Calculations on monoclinic CrMnLi2O4 [C2/c] with r²SCAN yield an atomic volume of 8.9 Å^3/atom.